Task: estimate the r2SCAN result for a (001)-oriented η-AuSn4 surface (Ccce, orthorhombic) (6.5 Å thick film).
Answer: work function 4.15 eV

Task: estimate the r2SCAN result for a (11-20)-oriented hexagonal TiFe6Ge6 surface (P6/mmm, hexagonal).
Answer: work function 4.08 eV